With Stillinger-Weber (force field), we obtain for Cd₂Hg₂STe₃ [R3m, rhombohedral] a compression modulus of 47 GPa.